DFT results

- KAgPtO<sub>2</sub> in #63: HSE06 net moment 0.00 μB per atom
- GaAlSb<sub>2</sub> in #115, +2.4% biaxial strain parallel to (001), zero out-of-plane strain: HSE06@PBE calculated smallest direct gap 0.707 eV